Formula; Case; Method; Migration energy for a nearest-neighbour jump of 4.26 Å [eV]
LiI; I migration by the vacancy mechanism, rock-salt, charge +1; RPA+ on HSE06's orbitals; 0.68